Simulation summary

Al3P2Sb (No. 119), on the lattice of Ga3P2Sb
functional: GGA-PBEsol
remark: doubtful
mean electron effective mass: 0.31 electron masses

RhTl (No. 194), no spin
functional: r²SCAN
volume: 20 Å³ per atom

NaInO2 (sodium indate) (No. 166), +1.2% biaxial strain in the (0001) plane
functional: GGA-PBEsol
elastic constant C33: 136.4 GPa
elastic constant C44: 43.27 GPa
energy relative to the unstrained cell: 2.708 meV/atom
mean in-plane stress, positive in tension: 3.131 GPa
Poisson's ratio (Hill average): 0.247
longitudinal speed of sound in a polycrystal: 5.471 km/s

CaIrGe (No. 62)
functional: r²SCAN
calculated band gap: 0.0 eV